DFT results

| Formula | Space group | System | Theory | Remark | E_surf [J/m^2] |
|---|---|---|---|---|---|
| HfO₂ | Pa3̄ | (111) facet | r2SCAN meta-GGA | - | 1.07 |
| SrPtCuGa2 | P4/nmm | (100) surface, ending in SrPtCuGa2 over SrPtCuGa2 | r2SCAN meta-GGA | - | 1.03 |
| Li2BeSiO4 | Pc | (032) surface | r2SCAN+rVV10 | may be polar | 1.20 |
| Cs₂Hf₃O₈ | Immm | (100) facet | r2SCAN meta-GGA | - | 0.00 |
| rock-salt PbTe | - | (100) facet | r2SCAN meta-GGA | - | 0.23 |
| post-perovskite CaO₃Pt | - | (011) facet | r2SCAN meta-GGA | - | 1.58 |
| LiPb₃ | I4/mmm | (110) facet | r2SCAN meta-GGA | - | 0.35 |
| sulvanite-type Cu3VTe4 | P-43m | (311) surface | r2SCAN+rVV10 | may be polar | 0.69 |
| Mo₄Ru | R3̄m | (101̄4) facet | r2SCAN meta-GGA | - | 2.92 |
| BN₄PZn₂ | I4̄ | (213) facet | r2SCAN meta-GGA | may be polar | 2.16 |
| CsFO₇P₂Si | P2₁ | (101̄) facet, terminated by F over Si, O and CsO₂ | r2SCAN meta-GGA | - | 0.48 |
| CNi₃ | R3̄c | (011̄2) facet, terminated by half a plane of Ni over Ni and C | r2SCAN meta-GGA | - | 2.05 |
| CdFe₂Sc₆ | Immm | (110) facet | r2SCAN meta-GGA | - | 1.21 |
| chalcopyrite As₂BeSn | I4̄2d | (112) facet | r2SCAN meta-GGA | may be polar | 0.88 |
| HfO₁₀Sn₄ | Cmmm | (150) facet | r2SCAN meta-GGA | - | 1.47 |
| Mg₂ScY₃ | P4/mmm | (101) facet, 3.5 Å thick | r2SCAN meta-GGA | - | 1.18 |